r²SCAN with HSE06 band edges gives the H interstitial in strontium scandium gallium sulfide Sr₂ScGaS₅ (No. 36) (under the most favorable growth conditions for the defect) a formation energy with the Fermi level at midgap of 1.20 eV.
r²SCAN with HSE06 band edges predicts that O vacancy in rutile SnO2 (P42/mnm) (in the growth that favours it most) has a formation energy with the Fermi level at midgap of -0.03 eV.
r²SCAN+rVV10 with HSE06 band edges predicts that an Er-on-Bi substitution in AgBi₂Se₃Cl (No. 11) (Wyckoff 2e, fractional coordinates (0.19, 0.25, 0.93), defect formation energy minimized over allowed chemical potentials) has a formation energy with the Fermi level at midgap of 0.87 eV.
r²SCAN with HSE06 band edges gives the H interstitial in LiAg₂PS₄ (No. 121) (under the most favorable growth conditions for the defect) a formation energy with the Fermi level at midgap of 1.73 eV.
r²SCAN with HSE06 band edges predicts that the H interstitial in matlockite-type SrClF (No. 129) (under the most favorable growth conditions for the defect) (remark: further charges may be stable) has a formation energy with the Fermi level at midgap of 2.52 eV.
r²SCAN with HSE06 band edges predicts that a Mg-site vacancy in ordered Mg₀.₄Zn₀.₆Se₀.₂S₀.₈ (No. 119) (under the most favorable growth conditions for the defect) (remark: further charges may be stable) has a formation energy with the Fermi level at midgap of 1.41 eV.
r²SCAN with HSE06 band edges gives a Mg-on-Zn substitution in thortveitite-type Zn₂P₂O₇ (under the most favorable growth conditions for the defect) a formation energy with the Fermi level at midgap of 0.01 eV.
r²SCAN with HSE06 band edges predicts that a N-on-S substitution in FePS (No. 14) (under the most favorable growth conditions for the defect) has a formation energy with the Fermi level at midgap of 2.71 eV.